At the PBE+D3(BJ) level, cubic anhydrous calcium sulfate (CaSO4) (#216) shows a unit cell volume of 612.0 Å³, a number of formula units Z of 4 and a volume per atom of 25.50 Å³.
According to r2SCAN meta-GGA, orthorhombic manganous oxide (MnO) (#31) has a unit cell volume (20 atoms) of 264.6 Å³ and a volume per atom of 13.23 Å³.
At the r2SCAN+rVV10 level, rhombohedral MnPd3 (#166) shows a unit cell volume (hexagonal axes) of 175.5 Å³, a number of atoms in the cell of 12 and a volume per atom of 14.63 Å³.
At the rev-vdW-DF2 level, β-cristobalite silicon(IV) oxide (#122) shows a unit cell volume (12 atoms) of 172.8 Å³.
At the GGA-PBEsol level, tetragonal calcium metatantalate (CaTa2O6) (#123) shows a unit cell volume (Z = 1) of 120.8 Å³.
According to HSE06 hybrid DFT, anatase-type ZrO2 (I41/amd) has a unit cell volume (Z = 4) of 170.8 Å³.
According to vdW-DF2, rhombohedral In2Ga3AsBi4 (#160) has a unit cell volume (hexagonal axes, 30 atoms) of 1136 Å³ and a volume per atom of 37.87 Å³.
At the GGA-PBEsol level, In2GaN2As (P3m1) shows a unit cell volume (Z = 1) of 104.9 Å³ and a volume per atom of 17.48 Å³.
According to r2SCAN meta-GGA, monoclinic La3Pa2UN6 (#12) has a unit cell volume (24 atoms) of 397.2 Å³.
At the GGA-PBEsol level, hexagonal SrCuSi (#194) shows a unit cell volume of 131.8 Å³ and a number of atoms in the cell of 6.
According to r2SCAN meta-GGA, CoIr3Sb4TeSe3 (R3) has a unit cell volume (hexagonal axes) of 733.0 Å³ and a number of formula units Z of 3.
According to r2SCAN meta-GGA, rhombohedral Ge4P5N3 (#146) has a unit cell volume (hexagonal axes, 36 atoms) of 505.4 Å³ and a volume per atom of 14.04 Å³.
According to r2SCAN meta-GGA, orthorhombic HMnOI (#36) has a unit cell volume of 271.3 Å³ and a number of formula units Z of 4.
At the GGA-PBEsol level, monoclinic NaLi2Nb3O6 (#8) shows a unit cell volume (24 atoms) of 241.6 Å³ and a volume per atom of 10.07 Å³.
At the r2SCAN meta-GGA level, monoclinic Ba2Au(PO4)2 (#12) shows a unit cell volume of 435.2 Å³ and a number of atoms in the cell of 26.
At the r2SCAN+U+rVV10 level, orthorhombic K2AgCuBr5 (#36) shows a unit cell volume (Z = 4) of 1021 Å³ and a volume per atom of 28.36 Å³.
According to r2SCAN meta-GGA, hexagonal LiSrPd (#194) has a unit cell volume (6 atoms) of 144.5 Å³.
At the r2SCAN+rVV10 level, tetragonal AlSbO3 (#129) shows a unit cell volume of 120.1 Å³ and a number of formula units Z of 2.
At the PET-OMat-S (machine-learned potential) level, L12 TaCo3 (#221) shows a unit cell volume of 48.05 Å³, a number of atoms in the cell of 4 and a volume per atom of 12.01 Å³.
According to HSE06+D3, rhombohedral CdInAsS (#160) has a unit cell volume (hexagonal axes, 12 atoms) of 312.0 Å³.
According to r2SCAN meta-GGA, rhombohedral KYO2 (#166) has a unit cell volume (hexagonal axes, Z = 3) of 192.4 Å³.
At the r2SCAN+rVV10 level, InGaI3 (P21/m) shows a unit cell volume of 769.6 Å³ and a number of formula units Z of 4.
According to r2SCAN meta-GGA, monoclinic Bi5Ti2O12 (#12) has a unit cell volume (Z = 2) of 534.3 Å³.
At the GGA-PBEsol level, Cu6Sn (R-3m) shows a unit cell volume (hexagonal axes) of 269.6 Å³, a number of atoms in the cell of 21 and a volume per atom of 12.84 Å³.